- Mn2IrSi [F-43m, No. 216]: DFT-LDA (remark: other calculations of this phase find no net moment) total spin moment 2.97 μB/formula unit
- RbIrTaO6 [Imm2, No. 44]: r²SCAN+rVV10 net magnetic moment 0.00 μB/formula unit
- YMnFeAl2C [Pmmm, No. 47]: DFT-LDA total spin moment 0.5 μB/formula unit
- EuIr4Si3 [P4/mmm, No. 123]: DFT (PBE) total magnetic moment per formula unit 0.00 μB
- K2PdCu2Cl8 [C2/m]: DFT (PBEsol) (remark: another spin order may be lower) total magnetic moment 2.00 μB/formula unit
- SiH [Pnma, No. 62]: r²SCAN+D4 magnetic moment 0.00 μB/formula unit
- Au2Ti6N5 [P4/mmm, No. 123]: r2SCAN meta-GGA (remark: the magnetic order is undecided) net magnetic moment 0.00 μB/formula unit
- scheelite-type LiGdF4: BLYP (remark: in its own antiferromagnetic order) total magnetic moment 0.00 μB per formula unit